Q: What does r2SCAN+rVV10 give for tetragonal Rb2NpI5Cl (space group I4mm, tetragonal)?
A: The distance to the next valence band of its spin is 0.00 eV.

Task: estimate the r2SCAN result for monoclinic K4NpO2(SO4)2Cl (space group P2/c, monoclinic).
Answer: distance to the next valence band of its spin 0.00 eV and distance to the valence top of the other spin 1.57 eV